With r2SCAN, we obtain for Sc4Ru3In (P4/mmm) a resistivity from phonons at 300 K (in the basal plane) of 16.44 μΩ cm, a resistivity from phonons at 300 K (along c) of 11.50 μΩ cm, an electron-phonon coupling constant λ of 0.239 and an electrons' mean free path at 300 K of 10.86 nm.
Calculations on ScInCrCl₆ (C2, No. 5) with r2SCAN+U+rVV10 yield an energy above hull of 24 meV/atom and a density of 2.84 g/cm³.
Calculations on ordered Sn₀.₂Ge₀.₈S₀.₄Te₀.₆ (Cm, No. 8) with PBEsol yield a volume of 24.4 Å³/atom.
Calculations on Ag₃Zn₂Al (Cmmm, No. 65) with r2SCAN yield a states at the Fermi level per eV per atom of its element (Ag 4d) of 0.033, a states at the Fermi level per eV per atom of its element (Zn 3d) of 0.004 and a states at the Fermi level per eV per atom of its element (Al 3p) of 0.31.